First-principles data

When KLiTiN2 (space group C2/m, monoclinic) is calculated with r2SCAN shifted to the HSE06 gap, the na(589 nm) is 2.16, the refractive index along c* at a wavelength of 589 nm is 2.33 and the refractive index at 589 nm for light polarized along b is 2.43.
We ran r²SCAN on GaSb3(PO4)6 (space group R3, rhombohedral) (at a temperature of 300 K) and found that its median phonon MFP for thermal transport is 25 nm, its median group speed of heat-conducting phonon modes is 3.3 km/s and its median relaxation time of heat-carrying phonons is 6.8 ps.
When Zr2Ni (space group Pnma, orthorhombic) is calculated with r²SCAN, the imaginary dielectric function ε2 (interband only) at 3 eV is 20 and the imaginary dielectric function ε2 (interband only) at 5 eV is 9.9.
We ran PET-MAD-S 1.6 (machine-learned potential) on Ga4Bi3Sb (space group P-43m) and found that its ω_max(Γ) of the simulation cell is 196.6 cm⁻¹ and its ΔE_mix vs. F-43m GaSb and F-43m GaBi is 7.201 meV per atom.
We ran r²SCAN on Mg3Rh2Au (space group Cmmm, orthorhombic) (remark: metallic, and in good metals electrons carry most of the heat) and found that its κel at 300 K from the Wiedemann–Franz relation is 150 W/(m·K), its Pugh's ratio B/G is 1.87, its compressional wave velocity is 4.88 km/s, its transverse speed of sound is 2.73 km/s, its average sound velocity is 3.04 km/s, its ΘD is 363 K and its κph,min is 0.93 W/(m·K).
When FrNiAlF6 (space group Imma, orthorhombic) (at a temperature of 300 K) is calculated with r2SCAN+U, the κ_lat (a axis) is 2.9 W/(m·K), the lattice thermal conductivity along the b axis is 1.9 W/(m·K) and the lattice part of the thermal conductivity along c is 1.9 W/(m·K).
When YbSi2(10-11) (P6/mmm) on an AlInP2(100) (P-4m2) [zincblende (110)] substrate is calculated with r2SCAN+rVV10 (remark: this method failed a lab check: work of separation), the work per unit area to separate the interface into two free surfaces is 1.36 J/m².
When Rb2AgBrF3 (space group Amm2, orthorhombic) is calculated with r2SCAN shifted to the HSE06 gap, the threshold energy for direct absorption of 10 per micrometer is 1.96 eV and the theoretical maximum power conversion efficiency of a 0.5 μm thick solar cell from direct absorption is 10.9 %.
We ran GGA-PBEsol on ZrTiLiIn (space group P4mm) and found that its elastic modulus C33 is 114.1 GPa, its elastic modulus C44 is 61.98 GPa, its unscreened plasma energy averaged over polarisation directions is 2.019 eV, its Drude plasma frequency for light polarized in the basal plane is 2.017 eV, its c-axis Drude plasma frequency is 2.021 eV and its ρ0λ averaged over transport directions is 38.03 10⁻¹⁶ Ω m².
We ran r²SCAN on η-carbide Nb3Cr3C (111) (3 Nb termination above CrC3) and found that its electron work function is 4.03 eV.
When Na2Cu2MnSe4 (space group C2/m, monoclinic) is calculated with r²SCAN, the distance between the nearest copper and selenium atoms is 2.42 Å, the distance between the nearest manganese and selenium atoms is 2.58 Å and the distance between the nearest sodium and selenium atoms is 3.03 Å.
When Mo12Ga2AlSi (space group Pmmm, orthorhombic) is calculated with r²SCAN, the shear elastic modulus is 133 GPa, the elastic modulus (E) is 339 GPa, the Poisson coefficient is 0.27, the mass per unit volume is 9.34 g/cm3, the K is 247 GPa and the universal anisotropy index A^U is 0.17.
We ran GGA-PBEsol on LaGaSeS (space group Pm, monoclinic) and found that its lowest q = 0 optical phonon frequency ν_opt (minus sign if imaginary) is 81.29 cm⁻¹, its ⟨ε∞⟩ is 12.63 and its static refractive index n(0) averaged over directions is 3.554.
We ran r²SCAN on In2NP (space group P3m1) (at 1.5 GPa) and found that its lowest q = 0 optical phonon frequency ν_opt (minus sign if imaginary) is 31.34 cm⁻¹.
When the (10-10) surface of Sc3Rh3GeAs2 (space group P-62m) (ending in Sc over As) is calculated with r²SCAN, the electron work function is 3.57 eV.
We ran r²SCAN on Sc3Ni8Ge (space group R3m, rhombohedral) and found that its Re(ε) at 633 nm is -4.9 and its imaginary part of the relative permittivity at 633 nm is 23.
When IrSnP (space group P2_1/c, monoclinic) is calculated with r²SCAN, the formation enthalpy is -0.48 eV atom⁻¹.
When Ag2Zn2Ga7 (space group C2/c, monoclinic) is calculated with r²SCAN, the product of resistivity and electron mean free path along the least favourable axis is 20.8 ×10⁻¹⁶ Ω m².
When BaMgS2 (space group P2_1/c, monoclinic) is calculated with HSE, the calculated E_gap is 3.24 eV.
When double perovskite LiLa2MoO6 is calculated with r2SCAN+U, the 46 component of the elastic stiffness tensor in Voigt notation is -3.5 GPa.
When holes in YSc(BO3)2 (space group R-3) is calculated with r2SCAN + SOC, the Seebeck coefficient at 300 K and a carrier concentration of 1e+18 cm⁻³ is 716 uV/K, the Seebeck coefficient at 300 K and a carrier concentration of 1e+19 cm⁻³ is 518 uV/K, the Seebeck coefficient at 300 K and a carrier concentration of 1e+20 cm⁻³ is 323 uV/K and the Seebeck coefficient at 300 K and a carrier concentration of 1e+21 cm⁻³ is 147 uV/K.
We ran r²SCAN on Tl2MgF8 (space group C2/m, monoclinic) and found that its zz component of the Tl electric-field-gradient tensor in its principal axis system is -18.5 ×10²¹ V/m², its ηQ(Tl) is 0.75, its zz component of the Mg electric-field-gradient tensor in its principal axis system is -1.28 ×10²¹ V/m², its ηQ(Mg) is 0.53, its size of the Mg NMR quadrupolar coupling CQ is 6.17 MHz and its highest Mg NQR frequency is 1.76 MHz.
We ran r²SCAN on terbium hexaboride (TbB6) (space group Pm-3m, cubic) and found that its bare Drude plasma energy is 5.97 eV, its lowest plasmon energy is 1.96 eV, its above-plasmon transparency window width is 0.27 eV, its solar energy absorption of an opaque layer is 40 %, its visible light transmittance of a 10 nm film is 83 % and its mean imaginary dielectric constant ε₂ due to interband transitions at wavelengths of 800 to 2500 nm is 1.5.
When Ti6AlGe3 (space group Cmcm, orthorhombic) is calculated with r²SCAN, the 3d-projected local density of states at the Fermi level per eV per titanium atom is 1.06, the 3p-projected local density of states at the Fermi level per eV per aluminum atom is 0.17, the 4s-projected local density of states at the Fermi level per eV per germanium atom is 0.007 and the 4p-projected local density of states at the Fermi level per eV per germanium atom is 0.097.